We ran r2SCAN on Hf3W2Ga3H in P63/mcm and found that its total spin moment is 0.00 μB per formula unit.

When Hf3CuZn2 in P4/mmm, No. 123 is calculated with r2SCAN, the total spin moment is 0.7 μB per formula unit.

When Cs12Ag5CuSnTa5Te20Se4 in F222 is calculated with r2SCAN+rVV10, the total spin moment is 0.00 μB per formula unit.

We ran r2SCAN on ReNi2 in Immm, No. 71 and found that its total spin moment is 0.00 μB per formula unit.

We ran r2SCAN on MnFe6Co in Pmm2, No. 25 (remark: another spin order may be lower) and found that its total spin moment is 21.24 μB per formula unit.

We ran PBEsol on FePt3 in P63/mmc, No. 194 and found that its total spin moment is 4.31 μB per formula unit.

When Ba3Au4Sn4 in Immm, No. 71 is calculated with r2SCAN, the total spin moment is 0.00 μB per formula unit.

We ran r2SCAN on Hf4IrAg in P4/mmm, No. 123 and found that its total spin moment is 0.00 μB per formula unit.